Calculated properties

InMg$_5$Si (space group P4/mmm) was studied in optB86b-vdW (remark: doubtful: the k-mesh, or the interpolation on it, may be too coarse), where its D(E) averaged from about 0.2 eV below to about 0.2 eV above E$_F$ equals 0.341 states/eV per atom. the SnLaSe(100) surface (space group P4/nmm) (16.7 Å thick) was studied in LDA (remark: doubtful), where its D(E) averaged from about 0.2 eV below to about 0.2 eV above E$_F$ equals 0.442 states/eV per atom. Co$_5$Ru$_2$ (space group R$\bar{3}$m) was studied in PBEsol, where its D(E) averaged from about 0.2 eV below to about 0.2 eV above E$_F$ equals 1.244 states/eV per atom, its spin polarisation in the vicinity of the Fermi level equals -37.70 % and its largest atomic spin magnetic moment equals 1.720 Bohr magnetons. Within HSE06, Y$_3$O$_2$ (space group R$\bar{3}$m) (remark: doubtful: the average over energy may be far from the value at the Fermi level itself, and can even change the other way) is found to have a D(E) averaged from about 0.2 eV below to about 0.2 eV above E$_F$ of 0.550 states/eV per atom. NbWCSi (space group Pmm2) was studied in MS0, where its D(E) averaged from about 0.2 eV below to about 0.2 eV above E$_F$ equals 0.419 states/eV per atom and its average band velocity magnitude at E$_F$ equals 4.104 10⁵ m/s. Within PBEsol, TiPt5 (space group Cmmm) is found to have a D(E) averaged from about 0.2 eV below to about 0.2 eV above E$_F$ of 0.811 states/eV per atom, a modulus of rigidity (Hill average) of 105.2 GPa, a VRH-averaged elastic modulus E of 279.2 GPa, an isotropic Poisson ratio (VRH) of 0.328, an isotropic aggregate V$_P$ of 4.643 km s⁻¹ and a polycrystalline shear wave velocity of 2.351 km s⁻¹. InPt$_2$Zn (space group Pmm2) (+1% isotropic strain within the (010) plane) was studied in PBEsol, where its D(E) averaged from about 0.2 eV below to about 0.2 eV above E$_F$ equals 0.274 states/eV per atom, its average band velocity magnitude at E$_F$ equals 10.24 10⁵ m/s, its strain energy equals 2.394 meV atom⁻¹ and its mean in-plane normal stress in the tension-positive convention equals 2.258 GPa. Within LDA, GaBaN (space group P4/nmm) is found to have a D(E) averaged from about 0.2 eV below to about 0.2 eV above E$_F$ of 0.305 states/eV per atom. Within optB88-vdW, In$_4$N$_3$As (space group Pmm2) is found to have a D(E) averaged from about 0.2 eV below to about 0.2 eV above E$_F$ of 0.115 states/eV per atom. the ZnSc$_2$N(001) surface (space group Cmcm) (6.6 Å thick) was studied in HISS, where its D(E) averaged from about 0.2 eV below to about 0.2 eV above E$_F$ equals 0.637 states/eV per atom. Within HISS, AgPt$_4$Ba (space group F$\bar{4}$3m) is found to have a D(E) averaged from about 0.2 eV below to about 0.2 eV above E$_F$ of 0.410 states/eV per atom. Within r2SCAN+rVV10, Ni2Cu2Al (space group I4/mmm) is found to have a D(E) averaged from about 0.2 eV below to about 0.2 eV above E$_F$ of 0.410 states/eV per atom.